Calculations on a-Sn-Si-O (cation ratio Sn:Si = 76:24) with r2SCAN+rVV10 (remark: a learned potential made the glass; this method failed its lab check; its conductivities tend to be low) yield an Allen-Feldman thermal conductivity at 100 K of 0.378 W m-1 K-1, an Allen-Feldman thermal conductivity at 150 K of 0.495 W m-1 K-1, an Allen-Feldman thermal conductivity at 200 K of 0.574 W m-1 K-1, an Allen-Feldman thermal conductivity at 250 K of 0.629 W m-1 K-1, an Allen-Feldman thermal conductivity at 400 K of 0.717 W m-1 K-1 and an Allen-Feldman thermal conductivity at 500 K of 0.744 W m-1 K-1.
Calculations on amorphous Hf64Sc28Al8 oxynitride with 22% N with r2SCAN+rVV10 (remark: a learned potential made the glass; this method failed its lab check; its conductivities tend to be low) yield an Allen-Feldman thermal conductivity at 600 K of 0.971 W m-1 K-1.
Calculations on amorphous titanium germanium hafnium lanthanum oxide (Ge/(Ti+Ge+Hf+La) = 0.31, Hf/(Ti+Ge+Hf+La) = 0.26, La/(Ti+Ge+Hf+La) = 0.07) with r2SCAN+rVV10 (remark: a learned potential made the glass; this method failed its lab check; its conductivities tend to be low) yield an Allen-Feldman thermal conductivity at 100 K of 0.379 W m-1 K-1, an Allen-Feldman thermal conductivity at 150 K of 0.526 W m-1 K-1, an Allen-Feldman thermal conductivity at 200 K of 0.635 W m-1 K-1, an Allen-Feldman thermal conductivity at 250 K of 0.715 W m-1 K-1, an Allen-Feldman thermal conductivity at 400 K of 0.851 W m-1 K-1 and an Allen-Feldman thermal conductivity at 500 K of 0.895 W m-1 K-1.
Calculations on a-Sb-Se-As (33 at.% Se and 17 at.% As, balance Sb) with r2SCAN+rVV10 (remark: a learned potential made the glass; this method failed its lab check; its conductivities tend to be low) yield an Allen-Feldman thermal conductivity at 600 K of 0.182 W m-1 K-1.
With r2SCAN+rVV10, we obtain for amorphous tin gallium zinc oxide (Ga/(Sn+Ga+Zn) = 0.38, Zn/(Sn+Ga+Zn) = 0.09) (remark: a learned potential made the glass; this method failed its lab check; its conductivities tend to be low) an Allen-Feldman thermal conductivity at 600 K of 0.979 W m-1 K-1.
Calculations on amorphous silicon calcium oxide (Ca/(Si+Ca) = 0.39) with r2SCAN+rVV10 (remark: a learned potential made the glass; this method failed its lab check; its conductivities tend to be low) yield an Allen-Feldman thermal conductivity at 100 K of 0.465 W m-1 K-1, an Allen-Feldman thermal conductivity at 150 K of 0.624 W m-1 K-1, an Allen-Feldman thermal conductivity at 200 K of 0.727 W m-1 K-1, an Allen-Feldman thermal conductivity at 250 K of 0.797 W m-1 K-1, an Allen-Feldman thermal conductivity at 400 K of 0.917 W m-1 K-1 and an Allen-Feldman thermal conductivity at 500 K of 0.960 W m-1 K-1.
Calculations on amorphous zinc magnesium aluminum gallium oxide (Mg/(Zn+Mg+Al+Ga) = 0.26, Al/(Zn+Mg+Al+Ga) = 0.18, Ga/(Zn+Mg+Al+Ga) = 0.07) with r2SCAN+rVV10 (remark: a learned potential made the glass; this method failed its lab check; its conductivities tend to be low) yield an Allen-Feldman thermal conductivity at 100 K of 0.463 W m-1 K-1, an Allen-Feldman thermal conductivity at 150 K of 0.639 W m-1 K-1, an Allen-Feldman thermal conductivity at 200 K of 0.762 W m-1 K-1, an Allen-Feldman thermal conductivity at 250 K of 0.847 W m-1 K-1, an Allen-Feldman thermal conductivity at 400 K of 0.978 W m-1 K-1 and an Allen-Feldman thermal conductivity at 500 K of 1.02 W m-1 K-1.
With r2SCAN+rVV10, we obtain for a-ZTO (Zn:Sn = 64:36) (remark: a learned potential made the glass; this method failed its lab check; its conductivities tend to be low) an Allen-Feldman thermal conductivity at 600 K of 0.918 W m-1 K-1.
Calculations on amorphous Ti13Te87 oxide with r2SCAN+rVV10 (remark: a learned potential made the glass; this method failed its lab check; its conductivities tend to be low) yield an Allen-Feldman thermal conductivity at 100 K of 0.316 W m-1 K-1, an Allen-Feldman thermal conductivity at 150 K of 0.413 W m-1 K-1, an Allen-Feldman thermal conductivity at 200 K of 0.482 W m-1 K-1, an Allen-Feldman thermal conductivity at 250 K of 0.532 W m-1 K-1, an Allen-Feldman thermal conductivity at 400 K of 0.614 W m-1 K-1 and an Allen-Feldman thermal conductivity at 500 K of 0.639 W m-1 K-1.
Calculations on amorphous Si77Sr23 oxide with r2SCAN+rVV10 (remark: a learned potential made the glass; the cells have voids; this method failed its lab check; its conductivities tend to be low) yield an Allen-Feldman thermal conductivity at 600 K of 0.867 W m-1 K-1.
Calculations on amorphous Ge23Se42Te35 with r2SCAN+rVV10 (remark: a learned potential made the glass; this method failed its lab check; its conductivities tend to be low) yield an Allen-Feldman thermal conductivity at 100 K of 0.113 W m-1 K-1, an Allen-Feldman thermal conductivity at 150 K of 0.118 W m-1 K-1, an Allen-Feldman thermal conductivity at 200 K of 0.120 W m-1 K-1, an Allen-Feldman thermal conductivity at 250 K of 0.121 W m-1 K-1, an Allen-Feldman thermal conductivity at 400 K of 0.122 W m-1 K-1 and an Allen-Feldman thermal conductivity at 500 K of 0.123 W m-1 K-1.
Calculations on a-Te-As (22 at.% As, balance Te) with r2SCAN+rVV10 (remark: a learned potential made the glass; this method failed its lab check; its conductivities tend to be low) yield an Allen-Feldman thermal conductivity at 600 K of 0.131 W m-1 K-1.
With r2SCAN+rVV10, we obtain for amorphous Bi50Ta50 oxide (remark: a learned potential made the glass; this method failed its lab check; its conductivities tend to be low) an Allen-Feldman thermal conductivity at 100 K of 0.295 W m-1 K-1, an Allen-Feldman thermal conductivity at 150 K of 0.396 W m-1 K-1, an Allen-Feldman thermal conductivity at 200 K of 0.471 W m-1 K-1, an Allen-Feldman thermal conductivity at 250 K of 0.526 W m-1 K-1, an Allen-Feldman thermal conductivity at 400 K of 0.616 W m-1 K-1 and an Allen-Feldman thermal conductivity at 500 K of 0.645 W m-1 K-1.
With r2SCAN+rVV10, we obtain for a-PTe (atomic ratio P:Te = 10:90) (remark: a learned potential made the glass; this method failed its lab check; its conductivities tend to be low) an Allen-Feldman thermal conductivity at 100 K of 0.142 W m-1 K-1, an Allen-Feldman thermal conductivity at 150 K of 0.146 W m-1 K-1, an Allen-Feldman thermal conductivity at 200 K of 0.148 W m-1 K-1, an Allen-Feldman thermal conductivity at 250 K of 0.149 W m-1 K-1, an Allen-Feldman thermal conductivity at 400 K of 0.150 W m-1 K-1 and an Allen-Feldman thermal conductivity at 500 K of 0.150 W m-1 K-1.
Calculations on amorphous hafnium tantalum zirconium oxide (Ta/(Hf+Ta+Zr) = 0.37, Zr/(Hf+Ta+Zr) = 0.06) with r2SCAN+rVV10 (remark: a learned potential made the glass; this method failed its lab check; its conductivities tend to be low) yield an Allen-Feldman thermal conductivity at 600 K of 0.905 W m-1 K-1.
Calculations on a-AlN (atomic ratio Al:N = 50:50) with r2SCAN+rVV10 (remark: a learned potential made the glass; this method failed its lab check; its conductivities tend to be low) yield an Allen-Feldman thermal conductivity at 100 K of 0.611 W m-1 K-1, an Allen-Feldman thermal conductivity at 150 K of 1.00 W m-1 K-1, an Allen-Feldman thermal conductivity at 200 K of 1.30 W m-1 K-1, an Allen-Feldman thermal conductivity at 250 K of 1.52 W m-1 K-1, an Allen-Feldman thermal conductivity at 400 K of 1.87 W m-1 K-1 and an Allen-Feldman thermal conductivity at 500 K of 1.99 W m-1 K-1.